{"formula": "Ca2YPaN4", "sg": "P2/m", "xc": "DFT-r2SCAN", "energy above hull [meV/atom]": 11, "cohesive energy [eV/atom]": 5.96, "density [g/cm³]": 6.23, "formation energy with spin-orbit coupling [eV/atom]": -1.749}
{"formula": "BaSrZr2O6", "sg": "Cmmm", "xc": "DFT-r2SCAN", "energy above hull [meV/atom]": 22, "cohesive energy [eV/atom]": 6.80, "density [g/cm³]": 5.78}
{"formula": "C2S2Cl4", "sg": "P2_1/c", "xc": "r2SCAN+rVV10", "energy above hull [meV/atom]": 214, "cohesive energy [eV/atom]": 3.37, "density [g/cm³]": 2.23}
{"formula": "o-trizirconium tetranitride", "xc": "DFT-r2SCAN", "energy above hull [meV/atom]": 0.0, "cohesive energy [eV/atom]": 6.98, "density [g/cm³]": 6.30, "experiment": "Zr3N4 (cubic (c-Zr3N4), I-43d): density 7.15 g/cm³"}
{"formula": "weberite Na2MnCrF7", "xc": "r2SCAN+U", "energy above hull [meV/atom]": 19, "density [g/cm³]": 3.32}
{"formula": "InCr3Se3", "sg": "P63/m", "xc": "DFT-r2SCAN", "energy above hull [meV/atom]": 90, "cohesive energy [eV/atom]": 3.45, "density [g/cm³]": 5.41}
{"formula": "La2AgS4", "sg": "P2_1/c", "xc": "DFT-r2SCAN", "energy above hull [meV/atom]": 28, "cohesive energy [eV/atom]": 5.06, "density [g/cm³]": 5.24}
{"formula": "bulk Janus 3R-molybdenum sulfoselenide", "xc": "r2SCAN+rVV10", "energy above hull [meV/atom]": 7, "cohesive energy [eV/atom]": 4.79, "density [g/cm³]": 5.96}
{"formula": "TlTiVO6", "sg": "P4_2nm", "xc": "DFT-r2SCAN", "energy above hull [meV/atom]": 132, "cohesive energy [eV/atom]": 5.34, "density [g/cm³]": 6.52, "formation energy with spin-orbit coupling [eV/atom]": -2.169}
{"formula": "Rb2CeAg2Se4", "sg": "C2/m", "xc": "r2SCAN+rVV10", "energy above hull [meV/atom]": 0.0, "cohesive energy [eV/atom]": 3.82, "density [g/cm³]": 5.56}
{"formula": "Li2LaPuSe4", "sg": "P2/m", "xc": "r2SCAN+rVV10", "energy above hull [meV/atom]": 28, "cohesive energy [eV/atom]": 4.59, "density [g/cm³]": 5.96, "formation energy with spin-orbit coupling [eV/atom]": -1.833}
{"formula": "Na2RuO4", "sg": "P2_1/c", "xc": "DFT-r2SCAN", "energy above hull [meV/atom]": 0.0, "cohesive energy [eV/atom]": 4.30, "density [g/cm³]": 3.98}